{"compound": "MoCo8", "space_group": "No. 139", "method": "r²SCAN", "magnetization [T]": 1.51, "spin polarization at E_F [%]": -7}